Simulation summary

PET-OMAD-S+D3(BJ) (machine-learned potential) predicts that ordered W₀.₅Mo₀.₅S₂ (#187) has a unit cell volume (6 atoms) of 98.40 Å³.
DFT (PBEsol) gives CaCs₂Cl₂IBr (#63) a unit cell volume (28 atoms) of 1064 Å³.
r2SCAN meta-GGA gives Co2Pd5Pt (I4/mmm) a unit cell volume (16 atoms) of 228.8 Å³.
DFT-LDA gives AlTi₃ (#139) a unit cell volume of 125.0 Å³ and a number of formula units Z of 2.
r2SCAN meta-GGA predicts that AlNi (#38) has a unit cell volume (Z = 6) of 163.5 Å³ and a volume per atom of 13.62 Å³.
r2SCAN meta-GGA predicts that CaP (#189) has a unit cell volume of 289.2 Å³ and a number of atoms in the cell of 12.
RPBE predicts that Co2CrSi (Fm-3m) has a unit cell volume of 182.8 Å³, a number of atoms in the cell of 16 and a volume per atom of 11.43 Å³.
DFT (PBEsol) predicts that WB2 (Cmmm) has a unit cell volume of 52.05 Å³ and a number of formula units Z of 2.
r2SCAN meta-GGA gives GaNi₂Sc (#194) a unit cell volume of 114.1 Å³, a number of atoms in the cell of 8 and a volume per atom of 14.26 Å³.
r2SCAN+U predicts that Mg₅CuO₆ (#12) has a unit cell volume (24 atoms) of 224.9 Å³ and a volume per atom of 9.370 Å³.
vdW-DF-cx predicts that TaZr₂Te₆ (#12) has a unit cell volume (18 atoms) of 499.5 Å³ and a volume per atom of 27.75 Å³.
HSE06+D3 gives GaAgSi₂P₄ (#121) a unit cell volume (Z = 2) of 301.8 Å³.
DFT (PBE) predicts that Pa₂O₅ (#166) has a unit cell volume (hexagonal axes) of 289.2 Å³, a number of atoms in the cell of 21 and a volume per atom of 13.77 Å³.
r2SCAN meta-GGA predicts that Ca5GeP2 (P21/c) has a unit cell volume (Z = 4) of 838.7 Å³.
DFT (PBE) gives BiAuSr (#194) a unit cell volume (Z = 2) of 184.9 Å³.
SOGGA11 gives RuRhPt2Al4 (P4mm) a unit cell volume (8 atoms) of 111.5 Å³.
r2SCAN meta-GGA gives Ag₃ICl₂Br₆ (#12) a unit cell volume (24 atoms) of 707.5 Å³.
DFT (PBEsol) predicts that Ta₂Ba₂O₇ (#12) has a unit cell volume (Z = 2) of 429.0 Å³.
HSE06 hybrid DFT predicts that Al₄GaBP₆ (#156) has a unit cell volume (12 atoms) of 227.6 Å³.
r2SCAN meta-GGA gives Rh₃La₄ (#220) a unit cell volume of 726.3 Å³ and a number of atoms in the cell of 28.
r2SCAN meta-GGA predicts that ordered Zr₀.₅Ti₀.₅N (#123) has a unit cell volume (4 atoms) of 43.69 Å³.
HSE06 hybrid DFT predicts that rhombohedral ErOF has a unit cell volume (hexagonal axes) of 234.2 Å³, a number of atoms in the cell of 18 and a volume per atom of 13.01 Å³.
HSE06 hybrid DFT gives cubic PbCsBr₃ a unit cell volume of 211.8 Å³, a number of formula units Z of 1 and a volume per atom of 42.36 Å³.
r2SCAN+U predicts that MnAgF₆ (#83) has a unit cell volume of 118.8 Å³, a number of formula units Z of 1 and a volume per atom of 14.85 Å³.